Calculated properties

Compound & Space group & Theory & Result \\
\hline
C10H10Cl2HgN6O2 & #2 & r2SCAN+rVV10+SOC & cell volume V 332.5 Å³; number of formula units Z 1; volume per atom 10.73 Å³ \\
YSc2InN & #123 & BEEF-vdW & cell volume V (5 atoms) 97.64 Å³; volume per atom 19.53 Å³ \\
TaCoCu & #63 & EAM (force field) & cell volume V (24 atoms) 315.7 Å³ \\
Sn5Se4Te & #166 & PET-MAD-S 1.6 (machine-learned potential) & cell volume V (hexagonal axes) 852.0 Å³; number of formula units Z 3 \\
Sr6Ti2V3O16 & #139 & SCAN & cell volume V (54 atoms) 644.2 Å³ \\
Sr2GeO2S2 & #12 & PBEsol & cell volume V 253.1 Å³; number of formula units Z 2; volume per atom 18.08 Å³ \\
Ta2W5 & #166 & PBEsol & cell volume V (hexagonal axes) 338.7 Å³; number of atoms in the cell 21 \\
MgZn4Te5 & #160 & PBE & cell volume V (hexagonal axes) 914.2 Å³; number of formula units Z 3 \\
SrLaAg2Si2 & #164 & r2SCAN+SOC & cell volume V (Z = 1) 146.5 Å³; volume per atom 24.41 Å³ \\
ScPdAuSn & #216 & PET-MAD-S 1.6 (machine-learned potential) & cell volume V 296.2 Å³; number of formula units Z 4 \\
AuPt2CoGe2 & #187 & LDA & cell volume V 86.05 Å³; number of atoms in the cell 6; volume per atom 14.34 Å³ \\
cubic HgF2 & - & r²SCAN & cell volume V 170.6 Å³; number of formula units Z 4; volume per atom 14.22 Å³ \\